DFT results

PBEsol+DMFT at 600 K with U = 5.8 eV run on CdCl2-type MnCl2, u: 5.8, double counting: following, kelvin: 600 finished: DMFT magnetic-ion character of the band-edge states (lesser of the two edge values, 0 if there is no gap or a broad band defines it) = 52 %
r²SCAN run on H4 Ti1 V1 (P4/mmm), nonmagnetic calculation finished: formation energy from the elements = -0.39 eV per atom
PBEsol run on Al3 N4 Sc1 (P3m1) (remark: without LO-TO splitting) finished: highest Γ-point phonon frequency = 796 cm^-1
B3LYP-D3(BJ) run on CH3B(Cl)CF3 at T = 200 °C finished: transition-state energy on oxide = 0.09 eV, ΔEr on the oxide surface = -0.64 eV
r²SCAN run on rock-salt PaP finished: density = 9.82 g/cm³, energy relative to competing phases = -263 meV atom⁻¹, E_coh per atom = 6.34 eV per atom, DOS at EF = 0.81 per eV per atom
r²SCAN run on La2 S4 Tb1 (I-42d) (remark: 4f moments left out) finished: net magnetization = 0.00 μB/atom
AFQMC on cohesion (against r²SCAN) run on LiCaN (P42/mmc) finished: ΔE_coh (AFQMC − DFT) = -0.10 eV per atom
HSE06 run on BaScBr5 (C2/c) finished: computed minimum direct energy gap = 3.80 eV
r²SCAN+rVV10 run on Cl6 Ni1 V1 (R-3) finished: computed minimum direct energy gap = 0.51 eV
PBE run on Al2SbP (R-3m) finished: electronic DOS in a window of about ±0.2 eV centered on the Fermi energy = 0.381 states/eV per atom, average Fermi velocity = 8.608 10⁵ m/s
PBEsol run on GaN: GaN with 1 C, 1 Mg and 1 H added, and 1 Ga and 2 N removed, structure 84433e finished: total energy change from the initial state = -0.36 eV
PBEsol run on Al1 N3 Sr3 (P6_3/m), keeping the Sr3GaN3 lattice finished: avg. NN distance rNN = 2.140 Å, average nearest-neighbor distance at the 3-coordinate Al site = 1.852 Å
r²SCAN run on Ga3 Nb5 (I4/mcm), He at an interstitial site (He_i) finished: He–host binding energy for a single guest atom = -3.38 eV, change in cell volume induced by one extra helium atom = 7.1 Å3, He-induced change in net cell magnetic moment (one atom added) = 0.00 μ_B
r²SCAN run on Al1 O6 Sb1 Sr2 (R-3m) finished: density = 5.88 g/cm³, energy relative to competing phases = 47 meV atom⁻¹, E_coh per atom = 5.42 eV per atom
r²SCAN run on Ac1 Mn7 O12 (Im-3) finished: density = 6.33 g/cm³, energy relative to competing phases = 2 meV atom⁻¹, E_coh per atom = 5.32 eV per atom, DOS at EF = 0.15 per eV per atom
r²SCAN run on O6 Pr2 Rh1 Sc1 (P2_1/c) (remark: 4f moments left out) finished: net magnetization = 0.00 μB/atom
PBEsol run on F1 I1 Rb2 (P4/mmm) finished: bulk modulus K = 13 GPa
WC run on Ag1 Pd1 Sb1 Sn1 (P3m1) finished: electronic DOS in a window of about ±0.2 eV centered on the Fermi energy = 0.394 states/eV per atom, average Fermi velocity = 8.536 10⁵ m/s
r²SCAN run on KSr3Mg4Rh2 (Pm) finished: maximum local moment m_max = 0.07 μ_B, magnetization = 0.01 T, abs((N_↑ − N_↓)/(N_↑ + N_↓)) at EF = 0.0 %
r²SCAN+rVV10 run on Mo1 Se3 Te1 Zr1 (P3m1), -0.8% (0001) biaxial strain finished: computed bandgap = 0.00 eV
r²SCAN run on Al2 Ga2 Yb1 (I4/mmm) finished: electrical resistivity at 300 K = 18.6 μΩ·cm
PBEsol run on As1 Nb1 Si1 (P4/nmm) finished: electronic DOS in a window of about ±0.2 eV centered on the Fermi energy = 0.197 states/eV per atom, Drude ħω_p (rms average over x, y and z) = 2.056 eV, Drude plasma frequency for light polarized in the basal plane = 2.126 eV, Drude plasma energy ħω_p along the c axis = 1.907 eV, directionally averaged resistivity–mean free path product = 49.18 10⁻¹⁶ Ω m², in-plane ρ0 × λ (⊥ c) = 44.58 10⁻¹⁶ Ω m²
LDA run on Ge3 Si5 (Cm), neutral Ge vacancy (VGe) (next to 1 Ge and 3 Si), cell size N_atoms = 32 finished: mean radial shift ⟨Δr⟩ of the defect's first neighbours (negative if inward) = -0.270 Å, greatest distance moved by any host atom = 0.630 Å
PBEsol run on Mg2CdBi2 (P3m1) finished: density = 6.94 g/cm³, DOS at EF = 0.19 per eV per atom
r²SCAN run on C2 Hf1 N1 Ti2 (I4mm) finished: V/N = 10.8 Å³ per atom
r²SCAN, for the best-conducting or the mean polarisation run on In1 Mg3 (I4/mmm) finished: lowest plasmon resonance energy (max-conductivity or avg. polarization) = 11.53 eV
r²SCAN run on B1 Pt1 Re1 (R-3m) finished: net magnetization = 0.00 μB/atom
r²SCAN+rVV10 run on CrSeBr (Pmmn) finished: density = 4.94 g/cm³, energy relative to competing phases = 0 meV atom⁻¹, E_coh per atom = 3.59 eV per atom
PET-OMat-S (machine-learned potential) run on As2 Cd1 O6 (P-31m) (remark: without LO-TO splitting) finished: highest Γ-point phonon frequency = 705 cm^-1
PBE run on NaH (F-43m) finished: net magnetization = 0.00 μB/atom
r²SCAN run on Hf1 Si1 W1 (Pnma) finished: density = 13.15 g/cm³, E_coh per atom = 6.99 eV per atom, DOS at EF = 0.36 per eV per atom
PBEsol run on zinc-blende AlP (F-43m), at 2 GPa finished: bulk modulus K = 95 GPa [lab value: AlP (F-43m) at ambient pressure: bulk modulus = 95 GPa]